Calculated properties

Q: What does DFT (PBE) give for Mn2WSi (space group Fm-3m)?
A: The unit cell volume (16 atoms) is 194.2 Å³.

Task: estimate the DFT (PBEsol) result for Pb2Bi2O5 (space group P21/c).
Answer: unit cell volume 312.4 Å³ and number of formula units Z 2

Q: What does DFT (PBEsol) give for Y5Ru3 (space group P63/mcm)?
A: The unit cell volume (16 atoms) is 356.8 Å³ and the volume per atom is 22.30 Å³.

Q: What does r2SCANh give for LiAg17In9Al9O36 (space group P3m1)?
A: The unit-cell volume (Z = 1) is 913.7 Å³ and the volume per atom is 12.69 Å³.

Task: estimate the r2SCAN+U+rVV10 result for Rb2NaCuBr5 (space group Cmc21).
Answer: cell volume 1166 Å³ and number of atoms in the cell 36

Q: What does PBE+D3(BJ) give for Na3Ba3BiP2 (space group P-6)?
A: The conventional cell volume is 274.3 Å³ and the number of atoms in the cell is 9.

Task: estimate the r2SCAN meta-GGA result for InAl4P5 (space group Cmc21).
Answer: volume of the unit cell 858.8 Å³ and number of formula units Z 4

Task: estimate the DFT-LDA result for WSI4 (space group P-1).
Answer: unit cell volume (Z = 2) 369.7 Å³